DFT results

Calculations on calcium peroxide (CaO$_{2}$) in C2/c, No. 15 with PET-OMAD-S (machine-learned potential) yield a mean coefficient of linear thermal expansion at T = 300 K of 13.40 ×10⁻⁶ K⁻¹, a heat-capacity-weighted average of the mode Grüneisen parameters at 300 K of 1.410, an isobaric heat capacity C$_{p}$ at T = 300 K of 61.53 J/(mol K) and an absolute entropy at 298.15 K of 61.65 J/(mol K).